Computed values

r2SCAN+U predicts that CuMn2O6 (P-31m) has a volume of the conventional unit cell of 84.24 Å³ and a number of atoms in the cell of 9.

DFT (r2SCAN) gives orthorhombic Ni$_5$Si$_3$ (Cmmm, no. 65) a volume of the unit cell of 170.8 Å³ and a number of formula units Z of 2.

DFT (PBE) gives rhombohedral CrTe$_3$V (R$\bar{3}$, no. 148) a unit-cell volume (hexagonal axes) of 753.6 Å³ and a number of atoms in the cell of 30.

r2SCAN+SOC gives cubic Cl$_6$Cs$_2$GeZn (Fm$\bar{3}$m, no. 225) (remark: doubtful: the cell's symmetry or starting geometry may have kept it from a lower structure) a conventional cell volume of 1091 Å³ and a number of atoms in the cell of 40.

PET-MAD-S 1.6 (machine-learned potential) gives rhombohedral AgCl$_2$Li (R$\bar{3}$m, no. 166) a volume of the unit cell (hexagonal axes, Z = 3) of 231.6 Å³.

vdW-DF predicts that cubic Ge$_4$SiTa$_3$ (P$\bar{4}$3m, no. 215) has a unit cell volume of 206.1 Å³ and a number of formula units Z of 1.

DFT (r2SCAN) gives tetragonal MnRh$_2$SbZn (I4/mmm, no. 139) a cell volume V (20 atoms) of 327.8 Å³.

hybrid DFT (HSE06) gives rhombohedral B$_2$Re (R$\bar{3}$m, no. 166) a cell volume V (hexagonal axes, 18 atoms) of 158.0 Å³.

DFT (PBEsol) predicts that Mg2CdSc6Ga3 (Cmmm) has a volume of the conventional unit cell of 477.4 Å³, a number of atoms in the cell of 24 and a volume per atom of 19.89 Å³.

sX-LDA gives tetragonal AgCuSe$_4$SiZn (I$\bar{4}$, no. 82) a cell volume (16 atoms) of 356.1 Å³.

DFT (r2SCAN) predicts that Li3Cu2Al3 (R3m) has a cell volume (hexagonal axes) of 319.4 Å³, a number of formula units Z of 3 and a volume per atom of 13.31 Å³.

DFT (r2SCAN) gives orthorhombic AgIn$_4$Zn$_3$Zr$_4$ (Imm2, no. 44) a volume of the conventional unit cell of 474.1 Å³ and a number of atoms in the cell of 24.

DFT (LDA) predicts that NaCdPO4 (I-4) has a conventional cell volume of 207.0 Å³ and a number of formula units Z of 2.

PET-OMat-S (machine-learned potential) gives CsCl-type YZn a unit cell volume of 45.84 Å³, a number of formula units Z of 1 and a volume per atom of 22.92 Å³.

PET-OMat-S (machine-learned potential) predicts that monoclinic ordered Ba$_{2.5}$Sr$_{0.5}$Pd$_2$Cd$_2$ (C2/m, no. 12) has a volume of the unit cell of 924.6 Å³ and a number of atoms in the cell of 28.

PET-MAD-S 1.6 (machine-learned potential) gives monoclinic ordered Sr$_{0.2}$Ca$_{0.8}$S (C2/m, no. 12) a cell volume V (20 atoms) of 482.0 Å³ and a volume per atom of 24.10 Å³.

N12 gives cubic Ba$_2$GaNbO$_6$ (Fm$\bar{3}$m, no. 225) a unit cell volume of 513.5 Å³ and a number of formula units Z of 4.

DFT (PBEsol) predicts that YV2Al4 (I4/mmm) has a cell volume of 230.4 Å³ and a number of atoms in the cell of 14.

DFT (r2SCAN) gives HfTa3C4 (R-3m) a conventional cell volume (hexagonal axes, 24 atoms) of 273.8 Å³ and a volume per atom of 11.41 Å³.

r2SCAN+rVV10 predicts that La2Ge2Br (I41/amd) has a unit-cell volume (20 atoms) of 572.6 Å³ and a volume per atom of 28.63 Å³.

DFT (r2SCAN) gives L12 Cu$_3$Pt a unit cell volume (4 atoms) of 50.02 Å³.

DFT (r2SCAN) predicts that tetragonal Al$_2$InTa (I4/mmm, no. 139) has a conventional cell volume (8 atoms) of 139.2 Å³.

HISS predicts that tetragonal AgPd$_5$Se (P4/mmm, no. 123) has a unit-cell volume (Z = 1) of 112.6 Å³.

MACE-MPA-0 (machine-learned potential) gives CdSb (Pbca) a unit cell volume of 485.5 Å³ and a number of atoms in the cell of 16.